LiNi2VO4 (lithium nickel vanadium oxide) in P-1 was studied in r2SCAN+U, where its volume of the unit cell equals 72.24 Å³ and its number of formula units Z equals 1.

Within DFT (PBEsol), InAlAsSb in P3m1 is found to have a unit cell volume of 114.3 Å³, a number of formula units Z of 1 and a volume per atom of 28.59 Å³.

Within DFT (PBEsol), Cs2RbRuF6 (cesium rubidium ruthenium fluoride) in I4/m is found to have a unit cell volume of 392.0 Å³ and a number of formula units Z of 2.

Mg3Y2Co2 intermetallic in P2/m was studied in r2SCAN+rVV10, where its cell volume equals 149.3 Å³ and its number of formula units Z equals 1.

Within DFT (PBE), cubic PbZrO3 in Pm-3m is found to have a cell volume of 73.32 Å³ and a number of formula units Z of 1.

FrAm2Cl8 (francium americium chloride) in C2/m was studied in r2SCAN+rVV10, where its volume of the conventional unit cell (Z = 2) equals 591.8 Å³.

LuCuNO in P4/mmm was studied in hybrid DFT (HSE06), where its unit cell volume equals 47.14 Å³ and its number of formula units Z equals 1.

BaGeTe3 in P-1 was studied in DFT (PBEsol), where its volume of the conventional unit cell equals 355.3 Å³ and its number of atoms in the cell equals 10.

LaZnPO in P4/nmm was studied in DFT (PBEsol), where its cell volume equals 139.6 Å³, its number of atoms in the cell equals 8 and its volume per atom equals 17.45 Å³.

kappa-Co3AlC was studied in DFT (PBEsol), where its cell volume (Z = 1) equals 49.78 Å³.

Within PET-OMat-S (machine-learned potential), IrPtSi2 in Pmm2 is found to have a unit cell volume of 57.64 Å³ and a number of formula units Z of 1.

digallium pentatelluride in I4/m was studied in DFT (PBEsol), where its unit cell volume (Z = 2) equals 419.0 Å³ and its volume per atom equals 29.93 Å³.

Within DFT (PBE), TiGeSi in C2/c is found to have a cell volume (12 atoms) of 182.0 Å³.

Within DFT (PBEsol), Cr2ZnGa in I4/mmm (remark: doubtful) is found to have a volume of the conventional unit cell (Z = 4) of 207.6 Å³.

Within DFT (r2SCAN), InAl3AsP3 in Cm is found to have a volume of the unit cell of 356.2 Å³ and a number of formula units Z of 2.

Within TM, AgCd2AlTe4 (silver cadmium aluminum telluride) in I-42m is found to have a cell volume V of 513.5 Å³ and a number of formula units Z of 2.

Au12Bi3Sb in Fmm2 was studied in DFT (r2SCAN), where its cell volume (64 atoms) equals 1334 Å³.

GeSi2O6 in C2 was studied in PBE+D3, where its cell volume equals 231.3 Å³ and its number of formula units Z equals 2.

Within r2SCAN+U, NiSn2F6 (nickel tin fluoride) in Pa-3 is found to have a cell volume of 620.3 Å³, a number of formula units Z of 4 and a volume per atom of 17.23 Å³.

Within DFT-LDA, GeGa2Te4 in R-3m is found to have a unit cell volume (hexagonal axes) of 543.5 Å³, a number of formula units Z of 3 and a volume per atom of 25.88 Å³.

Within SevenNet-l3i5 (machine-learned potential), cesium hexafluorostannate in Fm-3m is found to have a cell volume (36 atoms) of 817.8 Å³.

Hf3Zr2TaN6 (hafnium zirconium tantalum nitride) in P3m1 was studied in DFT (r2SCAN), where its volume of the unit cell equals 138.7 Å³ and its number of formula units Z equals 1.

Bi8CuGa16S31 in P1 was studied in DFT (r2SCAN), where its conventional cell volume (56 atoms) equals 1393 Å³ and its volume per atom equals 24.87 Å³.

Within HISS, TiW4 intermetallic in I4/m is found to have a volume of the unit cell of 156.8 Å³ and a number of atoms in the cell of 10.